According to r2SCAN meta-GGA, Hf4C2N (C2/m) has a density of 12.86 g/cc, a decomposition energy (negative if stable) of 96 meV per atom, an E_coh per atom of 7.69 eV per atom and a density of states at the Fermi energy of 0.31 per eV per atom.

According to rev-vdW-DF2, orthorhombic ZrTaS4 (zirconium tantalum sulfide) (Pmc21) has an interlayer slip barrier per unit area of 1.16 meV Å⁻² and an energy barrier for interlayer sliding at the more resistant gap if two exist of 1.16 meV Å⁻².

According to r2SCAN meta-GGA, GdAuTe2 (P-421m) (remark: the magnetic order is undecided) has a site magnetic moment (max.) of 7.02 μ_B, a saturation magnetic polarisation Js of 0.00 T and an energetic preference for ferromagnetism over the lowest-lying alternative ordering of -1 meV per magnetic atom.

At the r2SCAN meta-GGA level, a (100) slab of orthorhombic LaOS (Cmce) (terminated by a half-occupied layer of S over La, from the bulk band edges) shows a surface electron affinity (EA) of 3.7 eV.

According to r2SCAN meta-GGA, a (001) slab of tetragonal MgCuSb (magnesium copper antimonide) (I-4c2) (remark: may be polar) has a γ_surf of 0.6 J m⁻².

At the r²SCAN shifted to the HSE06 gap level, K3LiZr3S8 (R-3m) shows a refractive index for 589 nm light polarised normal to the c axis of 2.95 and a refractive index along the c axis at 589 nm of 2.43.

At the rVV10 level, Hg4Br5ClI2 (Fmm2) shows an average electron effective mass of 0.17 m₀.

According to DD-RSH-CAM, F at the Te position in orthorhombic Sr3TeS2 (Immm) has a transition level ε(0/+) measured from the VBM of 2.73 eV and a transition level ε(0/+) measured down from the CBM of 0.54 eV.

At the r²SCAN+U level, rhombohedral Zn2Fe3CrO8 (zinc iron chromium oxide) (R-3m) shows a magnetic moment per atom of 0.9 Bohr magnetons per atom.

At the DFT (PBEsol) level, Al2GeSe (I-42d) shows an average electron effective mass of 0.32 m₀.

According to r2SCAN meta-GGA, the Ni3Zn/Al2O3 interface (remark: a learned potential made the glass) has a work function of the separated electrode of 4.31 eV and an unrelaxed interfacial separation energy per unit area of 1.35 J m⁻².

According to DFT (PBEsol), rhombohedral Sr2LaTaO6 (strontium lanthanum tantalum oxide) (R-3) has an E_form of -3.1 eV per atom.

At the PET-OMAD-S (machine-learned potential) level, cubic Mg-Sc-Zn-Sn compound MgScZnSn (F-43m) shows a lowest ω_opt(Γ) (< 0 if imaginary) of 115.5 cm⁻¹.

According to HSE06 hybrid DFT, Al4NAs3 (Amm2) has a D(E) averaged from about 0.2 eV below to about 0.2 eV above EF of 0.043 states/eV per atom.

According to r²SCAN+rVV10, monoclinic La4GaSeS2 (P2/m) has a density of states at the Fermi level of 0.50 per eV per atom.

At the r²SCAN + spin-orbit coupling level, mobile holes (h⁺) in tetragonal CsAs4F13 (I-4) (remark: The holes are so heavy that they may hop rather than move in bands, which the calculation assumes) shows a thermoelectric power at 600 K and a carrier density of 1e+18 cm⁻³ of 779 μV K⁻¹, a thermoelectric power at 600 K and a carrier density of 1e+19 cm⁻³ of 580 μV K⁻¹, a thermoelectric power at 600 K and a carrier density of 1e+20 cm⁻³ of 382 μV K⁻¹ and a thermoelectric power at 600 K and a carrier density of 1e+21 cm⁻³ of 183 μV K⁻¹.

According to r2SCAN meta-GGA, trigonal SiC (P3m1) has a Kurtz–Perry effective second-harmonic generation coefficient dKP of 6.59 pm/V, a maximum second-order NLO coefficient d for co-polarized fundamental and SH waves of 9.45 pm/V and a Miller's ratio of 0.038 pm/V.

According to r2SCAN meta-GGA, orthorhombic Fe-Ru compound FeRu3 (Pmmn) has a dNN(Fe–Ru) of 2.59 Å and a first-neighbor distance r(Ru–Ru) of 2.62 Å.

According to r2SCAN meta-GGA, rhombohedral K2Pd(IO3)6 (R-3) has a formation energy relative to the convex hull of 0.0 meV per atom, an E_coh per atom of 2.96 eV per atom, a density of 4.93 g/cc and a formation enthalpy with spin-orbit coupling of -0.564 eV per atom.

According to r2SCAN meta-GGA, trigonal Sc-Mg-Ag compound Sc3Mg2Ag4 (P-3m1) has a K0 of 73 GPa.

According to r2SCAN meta-GGA, Ca6Al2N (I4/mmm) has a CIELAB lightness L* of 75, an a* of 2, a CIE 1976 b* coordinate of 6 and a chroma (C*ab) of 7.

At the DFT (PBEsol) level, Sr2STe (R3m) shows a calculated band gap of 1.5 eV.

At the r2SCAN meta-GGA level, TaW (Cmmm) shows an imaginary part of the interband dielectric function averaged over 800–2500 nm of 20.0, a spectrally averaged (700–1350 nm) volume-normalised absorption of a small nanosphere in water of 5.2 μm² per μm³ and a spectrally averaged (400–700 nm) volume-normalised absorption of a small nanosphere in water of 12.4 μm² per μm³.

According to r²SCAN with HSE06 band edges, a Ta antisite on the Li site in beta-Li3TaO4 (site (0.04, 0.1, 0.13), multiplicity 8, Wyckoff letter f) (remark: further charges may be stable) has a transition level ε(−/0) measured from the VBM of 5.05 eV, a transition level ε(−/0) measured down from the CBM of 1.17 eV, a transition level ε(2−/−) measured from the VBM of 5.54 eV, a transition level ε(2−/−) measured down from the CBM of 0.67 eV, a transition level ε(3−/2−) measured from the VBM of 5.67 eV and a transition level ε(3−/2−) measured down from the CBM of 0.55 eV.